| Formula | Symmetry | System | Method | Remark | Result |
|---|---|---|---|---|---|
| ZrMnCoP2 | I-4m2 | - | r²SCAN | - | nearest-neighbour Co–P distance 2.19 angstrom; nearest-neighbour Mn–P distance 2.19 angstrom; nearest-neighbour Zr–P distance 2.87 angstrom |
| B7HoMo3 | No. 62 | - | r²SCAN | - | R(450 nm) 50 %; R(550 nm) 51 %; R(633 nm) 52 %; R(650 nm) 52 % |
| TiNbS4 | P2/m | - | r2SCAN+rVV10 | - | abs. cross section per particle volume (small sphere in water, 400–700 nm) 19 μm²/μm³; abs. cross section per particle volume (small sphere in water, 700–1350 nm) 6.7 μm²/μm³ |
| O6WZn3 | No. 205 | - | r²SCAN | - | total magnetic moment per atom 0.0 Bohr magnetons per atom |
| Al2SSi | No. 122 | - | r2SCAN + SOC | - | intrinsic carrier concentration n_i at T = 900 K 2.8e+16 cm^-3 |
| tetragonal ZnSnAs2 (110) on rhombohedral Ba2BiSbO6 (11-20) | - | - | r2SCAN+rVV10 with HSE06 band edges | - | valence band offset (film relative to the substrate) 1.34 eV |
| YI3 (yttrium iodide) | - | sheet | HSE | - | calculated minimum direct energy gap 2.910 eV; orientationally averaged effective hole mass (harmonic average) 0.642 m_e |
| FeGe2Y | No. 166 | (11-20)-oriented surface, 8.0 Å thin film | HSE | not the ground state; doubtful | vacuum work function 3.8 eV |
| Ag2Au2La | No. 71 | - | optB86b-vdW | - | cell volume per atom 21 Å^3/atom |
| stannite-type Cu2HgSnTe4 | - | - | HSEsol | - | total magnetic moment per atom 0.0 Bohr magnetons per atom |
| MgPd5In2 | I4/mmm | - | r²SCAN | elastically unstable | C11 226 GPa; C12 55.3 GPa; C13 117 GPa; C33 192 GPa; C44 62.4 GPa; C66 -7.4 GPa |
| 1T-HfSe2 | P-3m1 | Nb on Hf's site | r2SCAN+rVV10 with HSE06 band edges | - | number of singly occupied orbitals in the +1 charge state 0.00; number of singly occupied orbitals in the 0 charge state 1; number of singly occupied orbitals in the -1 charge state 2 |